{"formula": "InPF6", "sg": "R-3m", "xc": "r2SCAN meta-GGA", "mean atomic volume [Å³/atom]": 15.0}
{"formula": "Hf2CO", "sg": "P4/mmm", "xc": "HSE06 hybrid DFT", "min. optical phonon freq. at Γ (imag. as negative) [1/cm]": 137.6}